Calculated properties

With r2SCAN+rVV10, we obtain for orthorhombic Sr2AgTe3 (Cmcm, no. 63) a plasma frequency ω_p of 1.84 eV, a r.m.s. Fermi speed of 2.59 ×10⁵ m/s, a bulk resistivity × electron mean free path of 39.5 ×10⁻¹⁶ Ω m², an ω_p,min of 1.34 eV, a plasma frequency along the direction where it is highest of 2.19 eV and a product of resistivity and electron mean free path along the most favourable axis of 29.4 ×10⁻¹⁶ Ω m².